DFT results

## half-Heusler HfNiSn in F-43m
revPBE results
unit cell volume (Z = 4): 234.1 Å³

## LuN2 in Fm-3m, no. 225
PET-OMAD-S (machine-learned potential) results
unit-cell volume: 144.5 Å³
number of atoms in the cell: 12

## ScAu2Mg in Fm-3m, no. 225
DFT (LDA) results
unit-cell volume: 278.1 Å³
number of formula units Z: 4
volume per atom: 17.38 Å³

## TaZr2Se6 in P-3m1
DFT (LDA) results
cell volume (Z = 1): 203.1 Å³
volume per atom: 22.57 Å³

## NiZnGe in Imma, no. 74
DFT-PBEsol results
conventional cell volume: 175.9 Å³
number of formula units Z: 4

## PbSnTeSe in P2_1/m, no. 11
DFT-r2SCAN results
conventional cell volume: 247.5 Å³
number of formula units Z: 2

## Tl4PbO3 in P3m1, no. 156
DFT-r2SCAN results
unit cell volume (Z = 1): 185.1 Å³
volume per atom: 23.14 Å³

## Pd2Ni4AgAuSn4 in Immm, no. 71
HSE12s results
unit cell volume (Z = 2): 425.5 Å³